First-principles data

Q: What does r2SCAN meta-GGA give for Hf1 Ni5 in F4̄3m, cubic?
A: The V(300 K) is 12.21 Å³ per atom, the ρ(300 K) is 10.70 g/cm³, the static bulk modulus is 203 GPa, the bulk modulus K at T = 0 K is 200 GPa, the bulk modulus K at T = 300 K is 195 GPa and the Cp at 300 K is 144.6 J/(mol K).